DFT results

According to r²SCAN, Ga7In5 [P1, #1] has a G of 14.3 GPa, a tensile modulus of 38.8 GPa, a Poisson's ratio (μ) of 0.36, a density of 6.64 g cm⁻³, a bulk modulus (K) of 44.4 GPa and a universal anisotropy of 1.7. According to r²SCAN and r²SCAN+rVV10, AlLaBa2S5 [Cmc21, #36] (remark: signs depend on the cell's orientation) has an ionic Pockels tensor component r23^ion of -1.12 pm/V, an ionic Pockels tensor component r42^ion of -0.85 pm/V, an ionic Pockels tensor component r33^ion of -0.33 pm/V, an ionic Pockels tensor component r13^ion of 0.12 pm/V and an ionic Pockels tensor component r51^ion of 0.05 pm/V.